Calculated properties

Ga3AlAs4 (Pmm2) / GFN1-xTB (tight binding) / conventional cell volume 187.3 Å³ / number of formula units Z 1 / volume per atom 23.41 Å³
tetragonal Ge<sub>2</sub>SiO<sub>6</sub> (P4<sub>2</sub>/mnm) / r2SCAN+rVV10 / cell volume 157.1 Å³ / number of atoms in the cell 18
rock-salt silver(I) chloride / r2SCAN+D3(BJ) / unit cell volume 166.7 Å³ / number of formula units Z 4
elpasolite ScKRb<sub>2</sub>F<sub>6</sub> / r2SCAN meta-GGA / volume of the unit cell (40 atoms) 736.0 Å³
tetragonal Cd<sub>6</sub>Se<sub>5</sub>Br<sub>2</sub> (I-4m2) / r2SCAN+D4 / unit cell volume (Z = 2) 772.2 Å³
Hf2ZrSe3Te3 (P3m1) / PBE+D3(BJ) / cell volume 239.1 Å³ / number of atoms in the cell 9
orthorhombic PbNb<sub>5</sub> (Cmmm) / HSE06 hybrid DFT / volume of the unit cell 223.8 Å³ / number of formula units Z 2 / volume per atom 18.65 Å³
In3Zn (Pm-3m) / r2SCAN+D3(BJ)-ATM / conventional cell volume (4 atoms) 91.48 Å³ / volume per atom 22.87 Å³
PmCo2Si2 (I4/mmm) / r2SCAN meta-GGA / volume of the unit cell (10 atoms) 152.1 Å³
tetragonal Nb<sub>2</sub>ScSi<sub>2</sub> (P4/mbm) / r2SCAN meta-GGA / unit-cell volume 164.4 Å³ / number of atoms in the cell 10 / volume per atom 16.44 Å³
YAP (yttrium orthoaluminate) / r2SCAN meta-GGA / unit cell volume (20 atoms) 203.4 Å³
rhombohedral YLiSSe (R3m) / DFT (PBEsol) / unit cell volume (hexagonal axes, Z = 3) 250.7 Å³
triclinic C<sub>16</sub>H<sub>20</sub>O (P-1) / r2SCAN+rVV10 / unit cell volume (74 atoms) 589.0 Å³
monoclinic Bi<sub>2</sub>Te<sub>2</sub>S (C2/m) / rev-vdW-DF2 / volume of the conventional unit cell (Z = 2) 316.8 Å³
Rb4BaS3 (Imm2) / r2SCAN+rVV10 / volume of the unit cell (Z = 2) 661.3 Å³
trigonal AlGaNAs (P3m1) / DFT (PBE) / cell volume 68.27 Å³ / number of formula units Z 1 / volume per atom 17.07 Å³
tetragonal InCdScC<sub>2</sub> (P-4m2) / PET-OMAD-S (machine-learned potential) / unit cell volume (5 atoms) 84.60 Å³
cubic AlLa<sub>3</sub>SrTe<sub>3</sub> (Pm-3m) / r2SCAN+rVV10 / unit cell volume (Z = 1) 274.3 Å³
tetragonal NiCaC (P4<sub>2</sub>/mmc) / r2SCAN meta-GGA / cell volume V 94.86 Å³ / number of formula units Z 2
hexagonal BeTiC (P6<sub>3</sub>/mmc) / r2SCAN meta-GGA / unit cell volume (Z = 2) 51.78 Å³
monoclinic ZnHg<sub>3</sub>Se<sub>2</sub>Te<sub>2</sub> (Cm) / r2SCAN meta-GGA / unit cell volume (16 atoms) 489.2 Å³ / volume per atom 30.57 Å³
diamond cubic tin / AM05 / unit cell volume (8 atoms) 282.6 Å³ / volume per atom 35.33 Å³
triclinic HgSrAs<sub>2</sub>O<sub>7</sub> (P-1) / r2SCAN meta-GGA / cell volume V (Z = 2) 310.0 Å³
orthorhombic platinum silicide (Pnma) / MACE-MPA-0 (machine-learned potential) / volume of the unit cell 121.4 Å³ / number of atoms in the cell 8 / volume per atom 15.18 Å³
orthorhombic CuUCsSe<sub>3</sub> (Cmcm) / DFT (PBEsol) / unit-cell volume 670.0 Å³ / number of formula units Z 4
cubic Al<sub>4</sub>YLa (F-43m) / PET-OMat-S (machine-learned potential) / cell volume (24 atoms) 516.5 Å³
tetragonal Ru<sub>2</sub>HfSi<sub>2</sub> (I4/mmm) / MS0 / cell volume 152.0 Å³ / number of atoms in the cell 10
rhombohedral InAlGaScO<sub>6</sub> (R3) / SevenNet-l3i5 (machine-learned potential) / cell volume V (hexagonal axes) 323.2 Å³ / number of atoms in the cell 30
trigonal Al<sub>2</sub>In<sub>4</sub>AsSb<sub>5</sub> (P3m1) / TM / unit-cell volume (Z = 1) 377.9 Å³ / volume per atom 31.49 Å³
SbSe2S3F (P1) / r2SCAN+D3(BJ) / cell volume V (7 atoms) 172.5 Å³
B32 InLi / r2SCANh / unit cell volume 314.2 Å³ / number of atoms in the cell 16
monoclinic Pt<sub>3</sub>PdLa<sub>6</sub>Ge<sub>4</sub> (C2) / r2SCAN meta-GGA / volume of the conventional unit cell (Z = 2) 712.9 Å³